First-principles data

compound; symmetry; measured; method; result
tetragonal stannous oxide; No. 87; SnO (P4/nmm): refractive index = 2.78 (at 589 nm); r2SCAN+rVV10 shifted to the HSE06 gap; "static refractive index n(0) 2.41; electronic dielectric constant 5.83; real refractive index (589 nm) 2.62; zero-frequency electronic birefringence Δn(0) 0.208; 589 nm birefringence 0.430; energy at which direct absorption first reaches 1 per micrometre 1.86 eV"
cubic CaF6Ge; No. 225; -; r2SCAN shifted to the HSE06 gap; "static refractive index n(0) 1.35; electronic dielectric constant 1.81; real refractive index (589 nm) 1.35; Abbe number Vd 110; energy at which direct absorption first reaches 1 per micrometre 9.55 eV; calculated energy difference ΔE (absorption onset minus band gap) 0.73 eV"
monoclinic HPRb2Zn; No. 11; -; r2SCAN+rVV10 shifted to the HSE06 gap; "static refractive index n(0) 2.23; electronic dielectric constant 4.96; real refractive index (589 nm) 2.50; zero-frequency electronic birefringence Δn(0) 0.410; 589 nm birefringence 0.660; energy at which direct absorption first reaches 1 per micrometre 2.70 eV"
Li2CaH4; I41/amd; -; r2SCAN shifted to the HSE06 gap; "static refractive index n(0) 1.87; electronic dielectric constant 3.48; real refractive index (589 nm) 1.94; zero-frequency electronic birefringence Δn(0) 0.045; 589 nm birefringence 0.071; Abbe number Vd 16"
trigonal manganese disulfide; No. 164; "MnS2 (hauerite, Pa-3): refractive index = 2.69 (at 671 nm); MnS2 (hauerite, pyrite type, Pa-3): electronic permittivity = 6.139 (infrared spectrum)"; r2SCAN+rVV10 shifted to the HSE06 gap; "static refractive index n(0) 3.79; electronic dielectric constant 14.3; real refractive index (589 nm) 4.12; zero-frequency electronic birefringence Δn(0) 0.961; 589 nm birefringence 0.750; energy at which direct absorption first reaches 1 per micrometre 1.13 eV"
MgMnTe2; P-4m2; -; r2SCAN+rVV10 shifted to the HSE06 gap; "static refractive index n(0) 2.37; electronic dielectric constant 5.63; real refractive index (589 nm) 2.54; zero-frequency electronic birefringence Δn(0) 0.028; 589 nm birefringence 0.044; Abbe number Vd 10"
rhombohedral yttrium indium selenide YInSe2; No. 166; -; r2SCAN+rVV10 shifted to the HSE06 gap; "static refractive index n(0) 2.91; electronic dielectric constant 8.48; real refractive index (589 nm) 3.37; zero-frequency electronic birefringence Δn(0) 0.186; 589 nm birefringence 0.366; energy at which direct absorption first reaches 1 per micrometre 2.19 eV"
triclinic C12H9Br2IN2Zn; No. 2; -; r2SCAN+rVV10 shifted to the HSE06 gap; "static refractive index n(0) 1.98; electronic dielectric constant 3.92; real refractive index (589 nm) 2.16; zero-frequency electronic birefringence Δn(0) 0.614; 589 nm birefringence 0.920; energy at which direct absorption first reaches 1 per micrometre 2.68 eV"
Li3Mg2TaO6; C2/m; -; r2SCAN shifted to the HSE06 gap; "static refractive index n(0) 1.84; electronic dielectric constant 3.39; real refractive index (589 nm) 1.87; zero-frequency electronic birefringence Δn(0) 0.050; 589 nm birefringence 0.053; Abbe number Vd 45"
monoclinic C4I2O4Ru; No. 15; -; r2SCAN+rVV10 shifted to the HSE06 gap; "static refractive index n(0) 1.97; electronic dielectric constant 3.88; real refractive index (589 nm) 2.06; zero-frequency electronic birefringence Δn(0) 0.187; 589 nm birefringence 0.261; Abbe number Vd 13"
CuMgBr4; C2/m; -; r2SCAN+rVV10 shifted to the HSE06 gap; "static refractive index n(0) 2.19; electronic dielectric constant 4.80; real refractive index (589 nm) 2.13; zero-frequency electronic birefringence Δn(0) 0.117; 589 nm birefringence 1.258; energy at which direct absorption first reaches 1 per micrometre 1.65 eV"
monoclinic ordered Sr0.5Ca0.5AgF3; No. 14; -; r2SCAN shifted to the HSE06 gap; "static refractive index n(0) 1.55; electronic dielectric constant 2.41; real refractive index (589 nm) 1.57; zero-frequency electronic birefringence Δn(0) 0.010; 589 nm birefringence 0.011; Abbe number Vd 60"
orthorhombic Br2FIn; No. 71; -; r2SCAN+rVV10 shifted to the HSE06 gap; "static refractive index n(0) 1.88; electronic dielectric constant 3.52; real refractive index (589 nm) 1.92; zero-frequency electronic birefringence Δn(0) 0.263; 589 nm birefringence 0.294; Abbe number Vd 26"
triclinic C14H14ClNO6; No. 2; -; r2SCAN+rVV10 shifted to the HSE06 gap; "static refractive index n(0) 1.77; electronic dielectric constant 3.14; real refractive index (589 nm) 1.83; zero-frequency electronic birefringence Δn(0) 0.427; 589 nm birefringence 0.512; Abbe number Vd 17"
monoclinic iridium indium hydride IrInH6; No. 5; -; r2SCAN+rVV10 shifted to the HSE06 gap; "static refractive index n(0) 2.20; electronic dielectric constant 4.82; real refractive index (589 nm) 2.27; zero-frequency electronic birefringence Δn(0) 0.292; 589 nm birefringence 0.338; Abbe number Vd 22"
Ca2PuO6; Pnnm; -; r2SCAN shifted to the HSE06 gap; "static refractive index n(0) 2.03; electronic dielectric constant 4.14; real refractive index (589 nm) 2.16; zero-frequency electronic birefringence Δn(0) 0.128; 589 nm birefringence 0.134; energy at which direct absorption first reaches 1 per micrometre 2.54 eV"